We ran r2SCAN on a neutral Sc vacancy in Sc2Ni2In (P4/mbm) (Sc-rich) (remark: ends as Ni on Sc's site beside a vacancy of Ni) and found that its energy of formation is 2.8 eV. We ran vdW-DF2 on a neutral P vacancy (V(P)) (4-fold site) in Ca2ScRh7P3 (I-4m2) (26-atom cell, chemical potentials of the pure elements) (remark: doubtful: it includes the strain energy of another functional's geometry) and found that its energy of formation is 0.9 eV. When a neutral O vacancy (V(O)) in catangasite (Ca3Ga3TaSi2O14) (6g (0.08, 0.23, 0.24), oxygen-rich growth) is calculated with r2SCAN, the energy of formation is 5.1 eV. When a neutral Sn antisite on the Nb site (Sn(Nb)) in NbNiSn (P63/mmc) (36-atom cell, chemical potentials of the pure elements) is calculated with r2SCAN+rVV10, the energy of formation is 1.0 eV. When a neutral Cl antisite on the Se site (Cl(Se)) in a sheet of ScSeCl (36-atom cell, chemical potentials of the pure elements) is calculated with PBEsol, the energy of formation is -0.3 eV. When a neutral Zn antisite on the Cd site (Zn(Cd)) in CdZn2SeTe2 (I-4m2) (30-atom cell, chemical potentials of the pure elements) is calculated with r2SCAN+SOC (remark: doubtful: it includes the strain energy of another functional's geometry), the energy of formation is 0.0 eV. When a neutral Sc vacancy (V(Sc)) (site 1 of 3) in Sc5CuZn4 (P4/mmm) (40-atom cell, chemical potentials of the pure elements) is calculated with PET-OMAD-S (machine-learned potential), the energy of formation is 2.0 eV. We ran PBEsol on neutral antisite Sb on the Lu sublattice in cubic Ba2LuSbO6 (Fm-3m, no. 225) (40-atom cell, chemical potentials of the pure elements) and found that its energy of formation is 6.7 eV. We ran r2SCAN on a neutral Co vacancy (V(Co)) in Co2Al5 (P63/mmc) (2c site (1/3, 2/3, 0.25), Co-rich conditions) and found that its energy of formation is 1.2 eV. We ran r2SCAN on a neutral N vacancy (V(N)) in ScZrN2 (P4/mmm) (N-rich) and found that its energy of formation is 4.2 eV. When a neutral Zn vacancy in Zr3IrRhAuZn3 (P3) (27-atom cell, from the pure elements) is calculated with HSE06 (remark: doubtful: it includes the strain energy of another functional's geometry), the energy of formation is 1.8 eV. We ran HSE06 on a neutral Hf antisite on the Pd site (Hf(Pd)) in HfPd2In (P4/mmm) (32-atom cell, chemical potentials of the pure elements) (remark: doubtful: it includes the strain energy of another functional's geometry) and found that its energy of formation is 2.0 eV. When a neutral S vacancy (next to 2 Mo and 1 W) in a sheet of ZrWMoS6 (27-atom cell, from the pure elements) is calculated with r2SCAN, the energy of formation is 3.1 eV. When a neutral Se vacancy (V(Se)) (site 2 of 3) in PdNb2Se6 (C2/m) (27-atom cell, chemical potentials of the pure elements) is calculated with r2SCAN+rVV10, the energy of formation is 2.3 eV. We ran r2SCAN on a neutral Y vacancy in YNiIn2 (Cmcm) (Y-rich) and found that its energy of formation is 2.9 eV. When a neutral As vacancy (V(As)) in Rb2AsP2 (Fmmm) (30-atom cell, chemical potentials of the pure elements) is calculated with PET-OMat-S+D3(BJ) (machine-learned potential), the energy of formation is 1.4 eV. When a neutral Th vacancy (V(Th)) in CaCu5-type ThNi5 (Th-rich) is calculated with r2SCAN, the energy of formation is 5.3 eV. When a neutral Ti vacancy (V(Ti)) in Ti2RuRh (Fm-3m) (32-atom cell, chemical potentials of the pure elements) is calculated with PBEsol, the energy of formation is 2.1 eV. When a neutral O vacancy in RbNdP4O12 (C2/c) (site 8f at 0.1 0.38 0.44, O-rich) is calculated with r2SCAN, the energy of formation is 4.0 eV. We ran r2SCAN on a neutral Al vacancy (V(Al)) in RhPdZnAl (P4mm) (Al-rich) and found that its energy of formation is 2.5 eV. We ran SevenNet-0 (machine-learned potential) on a neutral native N interstitial (N(i)) in CaY2SnN (P4/mmm) (30-atom cell, chemical potentials of the pure elements) and found that its energy of formation is -1.5 eV. We ran r2SCAN on a neutral Y vacancy (V(Y)) (6-fold site) in yttrium monoxide (R-3m) (supercell of 28 atoms, under yttrium-rich conditions) and found that its energy of formation is 5.7 eV. We ran PBEsol on a neutral Ni vacancy (Vac(Ni)) (site 2 of 5) in VNi14Ge (P4/mmm) (32-atom cell, chemical potentials of the pure elements) and found that its energy of formation is 1.4 eV. We ran r2SCAN on a neutral Bi vacancy in AuBi2 (Pa-3) (Bi-rich) and found that its energy of formation is 1.0 eV. When a neutral In vacancy (V(In)) (site 2 of 2) in Pd15CuIn4 (P4/mmm) (40-atom cell, chemical potentials of the pure elements) is calculated with r2SCAN, the energy of formation is 3.4 eV. We ran MACE-MPA-0 (machine-learned potential) on a neutral As antisite on the Ga site (As(Ga)) (site 2 of 3) in In3Ga3AlAs7 (P1) (28-atom cell, chemical potentials of the pure elements) and found that its energy of formation is 1.6 eV. We ran PET-MAD-S 1.6 (machine-learned potential) on a neutral Pd antisite on the Ga site (Pd(Ga)) in Pd4CuGaAs (P4/mmm) (28-atom cell, chemical potentials of the pure elements) and found that its energy of formation is 1.6 eV. We ran PET-OMAD-S (machine-learned potential) on a neutral Mg antisite on the Zn site (Mg(Zn)) (site 4 of 5) in MgZn5SSe5 (Pm) (24-atom cell, chemical potentials of the pure elements) and found that its energy of formation is -1.0 eV. We ran HSE06 on a neutral Ag vacancy (V(Ag)) in Sr3Ag2Zn2P4 (P-3m1) (33-atom cell, chemical potentials of the pure elements) (remark: doubtful: it includes the strain energy of another functional's geometry) and found that its energy of formation is 0.5 eV. We ran r2SCAN+D3(BJ) on a neutral Se vacancy (V(Se)) (site 1 of 3) in ordered MoSe1.5Te0.5 (Pm) (24-atom cell, chemical potentials of the pure elements) and found that its energy of formation is 3.4 eV. We ran LDA on a neutral S vacancy (V(S)) (next to 3 Cd and 1 Zn) in ordered Cd0.25Zn0.75S0.5Te0.5 (P3m1) (32-atom cell, chemical potentials of the pure elements) and found that its energy of formation is 3.2 eV. When a neutral Pd vacancy (3-fold site) in Pd5S2 (P-1) (28-atom cell, S-rich) is calculated with r2SCAN+SOC (remark: doubtful: it includes the strain energy of another functional's geometry), the energy of formation is 0.1 eV.